DFT results

1. BaAc₂O₄ in I4̄2d: r2SCAN meta-GGA cell volume V (Z = 4) 492.8 Å³, volume per atom 17.60 Å³
2. RhPtPb₄ in Cmme: DFT (PBE) conventional cell volume 569.1 Å³, number of atoms in the cell 24
3. Al4Se3STe2 in Cm: DFT (PBEsol) unit cell volume 543.1 Å³, number of formula units Z 2
4. Sb₂O₃ (antimony trioxide) in P3̄m1: DFT (PBEsol) unit cell volume (5 atoms) 69.29 Å³